formula & symmetry & functional & layer strain upon isolation from the bulk [%] & d$_{interlayer}$ (bulk) [Å] & min. interlayer contact length [Å] \\
\hline
tetragonal CoRuS$_{2}$ & P-4m2, no. 115 & r2SCAN+rVV10 & -0.2 & 4.96 & 3.56 \\